DFT results

We ran r2SCAN on SrPdPtGe2 (P4/nmm) and found that its energy width ΔE of the hyperbolic window is 0.00 eV and its interband ε2 averaged over 800–2500 nm is 40.